Within r²SCAN, Si_{i} in MnFeCo6 [Amm2] is found to have a V(host + one Si atom) − V(host) of 17.6 Å3 and a net spin moment change of the simulation cell after inserting one silicon atom of -1.5 μ_B.